orthorhombic Sr2Si in Pnma / r2SCAN / shear modulus: 18.7 GPa / Young's modulus: 46.6 GPa / Poisson ratio: 0.25 / density: 3.37 g/cm³ / hydrostatic bulk modulus: 30.4 GPa / universal anisotropy index: 0.24